crystal & symmetry & system & method & remark & result \\
\hline
P4/nmm TmOI(001) on Fm-3m KH(100) & - & - & r2SCAN+rVV10 & - & work of separation 0.169 J m-2; closest atomic contact across the interface 3.92 Å; dipole potential step across the interface -0.0292 eV \\
BiInS$_2$ & P2$_1$/m, no. 11 & - & r2SCAN+rVV10 & - & per-atom electron population of the occupied Bi(6s) states 1.9; centroid of the occupied Bi 6s PDOS (E$_F$ = 0) -10.85 eV; per-atom electron population of the occupied Bi(6p) states 2.7; centroid of the occupied Bi 6p PDOS (E$_F$ = 0) -2.99 eV; per-atom electron population of the occupied In(5s) states 0.9; centroid of the occupied In 5s PDOS (E$_F$ = 0) -6.98 eV \\
defect chalcopyrite zinc aluminum telluride(100) & - & - & r2SCAN+rVV10 & about 0.4 eV less on a face of like energy & semilocal electron affinity χ = E$_{vac}$ − E$_C$ 4.05 eV; surface IE (semilocal DFT) 6.12 eV \\
AsTe2 & P-3m1 & (10-10) surface, 14.3 Å film & HSE06 hybrid DFT & - & work function φ 4.7 eV \\
β-Al1.25In0.25Ga0.5O3/β-Al1.25Ga0.75O3 on β-Ga2O3(010) & - & - & a dielectric-dependent hybrid with spin–orbit coupling & - & conduction band offset ΔE$_c$ (positive if lower in β-Al$_{1.25}$In$_{0.25}$Ga$_{0.5}$O$_3$) 0.520 eV; calculated energy gap of β-Al$_{1.25}$In$_{0.25}$Ga$_{0.5}$O$_3$ 5.919 eV; calculated energy gap of β-Al$_{1.25}$Ga$_{0.75}$O$_3$ 6.367 eV \\
Pd$_4$Cu$_3$As & I4/mmm, no. 139 & - & r2SCAN meta-GGA & - & reflectivity at 450 nm 52 %; reflectivity at 550 nm 62 %; reflectivity at 633 nm 64 %; reflectivity at 650 nm 63 % \\
Li$_2$Pb$_2$O$_3$ & P2$_1$/c, no. 14 & - & r2SCAN+rVV10 & - & Li–O nearest-neighbor distance 1.85 Å; Pb–O nearest-neighbor distance 2.20 Å \\
Ag$_2$ZnSiSe$_4$ & Pc, no. 7 & - & r2SCAN meta-GGA & - & bulk elastic modulus 57 GPa \\